First-principles data

compound, space group, theory, result
InB2N2P, I-4m2, AM05, unit cell volume (Z = 2) 127.8 Å³; volume per atom 10.65 Å³
SnWS4, P-6m2, rVV10, unit cell volume 124.6 Å³; number of atoms in the cell 6; volume per atom 20.76 Å³
dimorphite (tetraarsenic trisulfide), -, r2SCAN+rVV10, unit cell volume (Z = 4) 731.1 Å³; volume per atom 26.11 Å³
orthorhombic PdK2O2, No. 71, MACE-MPA-0 (machine-learned potential), unit cell volume (Z = 2) 181.0 Å³; volume per atom 18.10 Å³